First-principles data

Ca₂SeS in P4/mmm by r2SCAN => G-modulus 39.3 GPa, Young's modulus 95.7 GPa, Poisson coefficient 0.22, volumetric mass density 3.22 g cm⁻³, bulk modulus B 56.2 GPa, A^U 0.26
CsBrO₄ in I4₁/amd by r2SCAN => NN Br–O separation 1.62 Å, NN Cs–O separation 3.16 Å
HfZrO₄ in Pc, (Y_Zr–Sc_Hf) defect complex, modeled as an ordered alloy by HSE06 (remark: the host may rearrange around Sc_Hf–Y_Zr(+1)) => (+1/0) thermodynamic transition level above the valence band edge 0.71 eV, donor ionization energy (+1/0) 4.87 eV
PtSbI(001) surface in P4₂/mmc by r²SCAN+rVV10 => E_vac − E_F 5.32 eV
Sc₃RuRh₂Ge₃ in Amm2 by r2SCAN => average Bader volume of Sc 10.6 Å^3, average Bader volume of Ru 19.9 Å^3, average Bader volume of Rh 19.9 Å^3, average Bader volume of Ge 18.6 Å^3
K₂SnAs₂Se₆ in P3̄ by r²SCAN+rVV10 => bandgap pressure coefficient α_P 78.7 meV/GPa, theoretical ∂E_g/∂(ln V) -2.11 eV, theoretical dE_g^dir/d ln V -2.44 eV, bulk modulus B 26.9 GPa
Sc₄HfTiIr₆ in C2/m, +1% equibiaxial strain in (100) by PBEsol => lowest optical-branch frequency at the BZ center (negative for an imaginary mode) 58.12 cm^-1
MnBO₃ in R3̄ by HSE06 => max abs(m) in Mn atomic spheres 4.24 μ_B
Li₃Zn in I4/mmm, lattice fixed to that of Pd₃Zn by PBEsol => lowest optical-branch frequency at the BZ center (negative for an imaginary mode) 193.9 cm^-1
Sc4MgAu5 in P4/mmm by r2SCAN => cell volume per atom 19.1 Å3/atom
Ca₂Au₄Al₅ in Fmmm by r2SCAN => theoretical E_g 0.00 eV
CeTbEr₂N₄ in P2/m by r2SCAN => total magnetisation with the Tb and Er 4f moments omitted 0.00 μB per formula unit
Sc₂PtPd, (110)-cut slab, thickness: approx. 9 Å by mBEEF (remark: doubtful) => DOS within ~0.2 eV of E_F 0.562 states/eV per atom
LuAgMo₂O₈ in P3̄m1 by r²SCAN+rVV10 (remark: doubtful) => reciprocal of the direction-averaged inverse hole effective mass 8.230 m0
rhombohedral LaAlO₃(0001) covered by orthorhombic TcP₃(100) by r²SCAN+rVV10 with HSE06 band edges => valence band offset (TcP₃ relative to LaAlO₃) 3.06 eV, conduction band offset (TcP₃ relative to LaAlO₃) -1.23 eV
BaSn3Te4 in Cmmm by r²SCAN+rVV10 => theoretical smallest direct gap 0.50 eV, theoretical E_g^SOC 0.22 eV